Calculated properties

SnSiO$_{4}$ in P2, No. 3 was studied in DFT-PBEsol, where its unit cell volume equals 251.7 Å³, its number of formula units Z equals 3 and its volume per atom equals 13.99 Å³.

Within DFT-r2SCAN, NaCdP in P4/nmm, No. 129 is found to have a unit cell volume (Z = 2) of 132.2 Å³.

Within PET-OMat-S (machine-learned potential), D03 Fe$_{3}$Ga is found to have a unit cell volume (Z = 4) of 190.1 Å³.

Ir2Ga2Ge in Pbcn was studied in DFT-r2SCAN, where its unit cell volume equals 618.0 Å³, its number of formula units Z equals 8 and its volume per atom equals 15.45 Å³.

Within DFT-r2SCAN, Mg$_{2}$LaInSi in I4mm, No. 107 is found to have a unit cell volume of 239.2 Å³ and a number of atoms in the cell of 10.

Na2CN2 in C2/m was studied in r²SCAN+rVV10, where its unit cell volume equals 125.6 Å³ and its number of atoms in the cell equals 10.

TaV$_{4}$W$_{5}$ in P4/mmm, No. 123 was studied in DFT-r2SCAN, where its unit cell volume (10 atoms) equals 149.0 Å³ and its volume per atom equals 14.90 Å³.

RbKSiF6 in F-43m was studied in DFT-r2SCAN, where its unit cell volume equals 559.8 Å³, its number of atoms in the cell equals 36 and its volume per atom equals 15.55 Å³.

Ti$_{6}$MoFe$_{5}$ in Cmmm, No. 65 was studied in DFT-r2SCAN, where its unit cell volume equals 331.0 Å³ and its number of atoms in the cell equals 24.

LaNiSiH in I4$_{1}$md, No. 109 was studied in DFT-PBE, where its unit cell volume equals 250.1 Å³, its number of atoms in the cell equals 16 and its volume per atom equals 15.63 Å³.

Within HSE06+D3, Mg$_{3}$RuI$_{8}$ in P6$_{3}$mc, No. 186 is found to have a unit cell volume of 737.3 Å³ and a number of atoms in the cell of 24.

Ba$_{2}$AuGe in Imma, No. 74 was studied in DFT-PBE, where its unit cell volume equals 542.4 Å³, its number of formula units Z equals 4 and its volume per atom equals 33.90 Å³.

orthorhombic WB was studied in DFT (LDA), where its unit cell volume equals 81.24 Å³ and its number of formula units Z equals 4.

Within DFT-r2SCAN, CuGa$_{3}$P$_{2}$Se$_{2}$ in P$\bar{4}$m2, No. 115 is found to have a unit cell volume (8 atoms) of 168.1 Å³.

RbY3(CN2)5 in P21/m was studied in DFT-r2SCAN, where its unit cell volume equals 518.7 Å³, its number of atoms in the cell equals 38 and its volume per atom equals 13.65 Å³.

YScTe in P4/nmm, No. 129 was studied in DFT-PBEsol, where its unit cell volume equals 144.7 Å³ and its number of formula units Z equals 2.